compound	symmetry	theory	result
C15 NbCo2	-	HSE06	volume of the unit cell (24 atoms) 294.5 Å³; volume per atom 12.27 Å³
Au2AgGa	Pnma	r2SCAN	volume of the unit cell 281.6 Å³; number of atoms in the cell 16
ZrAuAl2	No. 123	HSE06	volume of the unit cell (4 atoms) 69.60 Å³
ordered Ga0.2In0.8N	No. 119	TM	volume of the unit cell 294.9 Å³; number of atoms in the cell 20
MnAs2O4	No. 135	r2SCAN+U	volume of the unit cell 425.0 Å³; number of formula units Z 4
B1 zirconium(IV) carbide	-	PBEsol	volume of the unit cell 101.9 Å³; number of atoms in the cell 8
chalcopyrite copper aluminium disulphide	No. 122	r2SCAN+SOC	volume of the unit cell 293.7 Å³; number of atoms in the cell 16; volume per atom 18.36 Å³
Al4Si4Te3Se	No. 6	rev-vdW-DF2	volume of the unit cell 316.7 Å³; number of formula units Z 1
PdPtHgTe3	C2/m	PBEsol	volume of the unit cell (24 atoms) 576.8 Å³
Sc5Sb3PSe	No. 8	PET-OMat-S (machine-learned potential)	volume of the unit cell (Z = 2) 463.8 Å³
SiGeO4	No. 65	rigid-ion Morse (force field)	volume of the unit cell 106.4 Å³; number of formula units Z 2
CsPtHg3	No. 221	r2SCAN	volume of the unit cell 154.7 Å³; number of atoms in the cell 5
Cd2ZnS2Se	Imm2	Stillinger-Weber (force field)	volume of the unit cell (Z = 2) 289.2 Å³
Na3Fe4S6	No. 8	r2SCAN	volume of the unit cell 555.6 Å³; number of atoms in the cell 26
Cu2FeAlS4	I-42m	r2SCAN	volume of the unit cell (16 atoms) 292.8 Å³
baddeleyite titanium(IV) oxide	-	r2SCAN	volume of the unit cell (12 atoms) 116.1 Å³
RbTlCl2	No. 123	r2SCAN+rVV10	volume of the unit cell 112.8 Å³; number of formula units Z 1; volume per atom 28.19 Å³
Mg2SCl2	No. 166	r2SCAN+D3(BJ)	volume of the unit cell (hexagonal axes) 299.3 Å³; number of atoms in the cell 15
YGa3Ge	No. 2	r2SCAN	volume of the unit cell 1380 Å³; number of atoms in the cell 70
chalcopyrite CdGeAs2	I-42d	B3LYP	volume of the unit cell (16 atoms) 426.1 Å³; volume per atom 26.63 Å³
LuLi4Ag	P6/mmm	r2SCAN	volume of the unit cell 115.6 Å³; number of atoms in the cell 6
LaRuNiP2	No. 119	r2SCAN	volume of the unit cell (10 atoms) 170.9 Å³
CrInAl2	No. 139	PET-OMat-S (machine-learned potential)	volume of the unit cell (8 atoms) 129.0 Å³; volume per atom 16.12 Å³
Ba7PbSi4O16	No. 6	PBEsol	volume of the unit cell 435.6 Å³; number of formula units Z 1
iridium trisilicide	No. 186	r2SCAN+D4	volume of the unit cell (8 atoms) 122.2 Å³
AgPbIrH6	No. 156	r2SCAN	volume of the unit cell 102.3 Å³; number of formula units Z 1
Ru3Co	No. 194	r2SCAN	volume of the unit cell (8 atoms) 101.7 Å³
KCdP	No. 129	TM	volume of the unit cell 149.6 Å³; number of formula units Z 2
SrPbHf2O6	No. 25	PBEsol	volume of the unit cell 139.0 Å³; number of atoms in the cell 10
Ca3Ag2Zn2Sb4	No. 164	r2SCAN+rVV10	volume of the unit cell (Z = 1) 279.7 Å³
TaRuN	No. 129	LDA	volume of the unit cell 69.29 Å³; number of atoms in the cell 6
Pd2Al	No. 12	HSE06	volume of the unit cell (Z = 4) 173.4 Å³; volume per atom 14.45 Å³